Computed values

## LaBiO3 in R-3
DFT-r2SCAN results
molar heat capacity at constant volume at 50 K: 30.0 J/(mol K)
molar heat capacity at constant volume at 100 K: 60.5 J/(mol K)
molar heat capacity at constant volume at 200 K: 94.5 J/(mol K)
molar heat capacity at constant volume at 298 K: 108.0 J/(mol K)
molar heat capacity at constant volume at 600 K: 120.0 J/(mol K)
molar heat capacity at constant volume at 1000 K: 123.0 J/(mol K)

## hexagonal La-Ni-Ir-Zn compound La3NiIr2Zn3 in P-62m
PBEsol+DMFT results
electronic specific-heat coefficient γ: 12.987 mJ/(mol K²)

## tetragonal Hf-Ta-Mn compound HfTa2Mn3 in P4/mmm
DFT-r2SCAN results
E above hull: 65 meV atom⁻¹
cohesive energy (E_coh): 5.40 eV atom⁻¹
density of states at the Fermi level: 0.54 per eV per atom
bare electronic specific heat coefficient γ: 7.56 mJ/(mol K²)
crystal density: 13.41 g/cm³
formation energy per atom including spin-orbit coupling: -0.090 eV atom⁻¹

## a-(SnO2)0.675(Ga2O3)0.325
r2SCAN+rVV10 results
remark: a learned potential made the glass
phonon entropy Sph (T = 300 K): 2.31 k_B per atom
vibrational zero-point energy: 70.2 meV atom⁻¹

## monoclinic CdAg2GeTe2Se2 in C2
r2SCAN+rVV10, harmonic, at constant volume results
r2SCAN harmonic phonon heat capacity at 298 K: 192.8 J/(mol K)

## CdAl4P4Se in R3m
DFT-r2SCAN results
molar heat capacity at constant volume at 50 K: 43 J/(mol K)
molar heat capacity at constant volume at 100 K: 102 J/(mol K)
molar heat capacity at constant volume at 200 K: 180 J/(mol K)
molar heat capacity at constant volume at 298 K: 212 J/(mol K)
molar heat capacity at constant volume at 600 K: 239 J/(mol K)
molar heat capacity at constant volume at 1000 K: 246 J/(mol K)

## monoclinic OsI2Cl8 in C2/m
r2SCAN+rVV10 results
E above hull: 20 meV atom⁻¹
cohesive energy (E_coh): 2.48 eV atom⁻¹
density of states at the Fermi level: 0.05 per eV per atom
bare electronic specific heat coefficient γ: 1.3 mJ/(mol K²)
crystal density: 3.74 g/cm³
formation energy per atom including spin-orbit coupling: -0.486 eV atom⁻¹

## La6RhPd3 in P21/c
DFT-r2SCAN results
E above hull: 60 meV atom⁻¹
cohesive energy (E_coh): 4.77 eV atom⁻¹
density of states at the Fermi level: 0.87 per eV per atom
bare electronic specific heat coefficient γ: 20.5 mJ/(mol K²)
crystal density: 6.92 g/cm³

## Nb-Co compound NbCo3, (0001)-oriented slab, thickness of about 14 Å, with substitution of the outermost Co by Ir
PBEsol+DMFT results
electronic specific-heat coefficient γ: 12.604 mJ/(mol K²)

## cubic Hf-Sn compound HfSn in P2_13
DFT-r2SCAN results
E above hull: 98 meV atom⁻¹
cohesive energy (E_coh): 5.11 eV atom⁻¹
density of states at the Fermi level: 0.86 per eV per atom
bare electronic specific heat coefficient γ: 4.06 mJ/(mol K²)
crystal density: 10.99 g/cm³
formation energy per atom including spin-orbit coupling: -0.300 eV atom⁻¹

## a-Si0.72Y0.28O1.594N0.177
r2SCAN+rVV10 results
remark: a learned potential made the glass
phonon entropy Sph (T = 300 K): 1.85 k_B per atom
vibrational zero-point energy: 94.1 meV atom⁻¹

## cubic PdIn6Ga2O8 (palladium indium gallium oxide) in Fm-3m
DFT-r2SCAN results
molar heat capacity at constant volume at 50 K: 73 J/(mol K)
molar heat capacity at constant volume at 100 K: 172 J/(mol K)
molar heat capacity at constant volume at 200 K: 298 J/(mol K)
molar heat capacity at constant volume at 298 K: 354 J/(mol K)
molar heat capacity at constant volume at 600 K: 403 J/(mol K)
molar heat capacity at constant volume at 1000 K: 416 J/(mol K)

## trigonal Ba3Cr2NbO9 (barium chromium niobium oxide) in P-3m1
r2SCAN+U results
E above hull: 46 meV atom⁻¹
density of states at the Fermi level: 0.10 per eV per atom
bare electronic specific heat coefficient γ: 3.6 mJ/(mol K²)
crystal density: 6.55 g/cm³

## monoclinic MoTbO4Cl in C2/m
DFT-r2SCAN results
lattice vibrational entropy at 50 K: 18.2 J/(mol K)
lattice vibrational entropy at 100 K: 56.0 J/(mol K)
lattice vibrational entropy at 200 K: 124.6 J/(mol K)
lattice vibrational entropy at 298 K: 175.7 J/(mol K)
lattice vibrational entropy at 600 K: 281.4 J/(mol K)
lattice vibrational entropy at 1000 K: 366.1 J/(mol K)

## orthorhombic ordered Hf0.75Ti0.25Ru in Pmmm
DFT-r2SCAN results
E above hull: 25 meV atom⁻¹
cohesive energy (E_coh): 6.95 eV atom⁻¹
density of states at the Fermi level: 0.20 per eV per atom
bare electronic specific heat coefficient γ: 0.94 mJ/(mol K²)
crystal density: 12.6 g/cm³
formation energy per atom including spin-orbit coupling: -0.840 eV atom⁻¹

## orthorhombic Ba2PdF6 (barium palladium fluoride) in Cmce
DFT-r2SCAN results
lattice vibrational entropy at 50 K: 36.0 J/(mol K)
lattice vibrational entropy at 100 K: 98.1 J/(mol K)
lattice vibrational entropy at 200 K: 205.2 J/(mol K)
lattice vibrational entropy at 298 K: 281.7 J/(mol K)
lattice vibrational entropy at 600 K: 429.3 J/(mol K)
lattice vibrational entropy at 1000 K: 541.8 J/(mol K)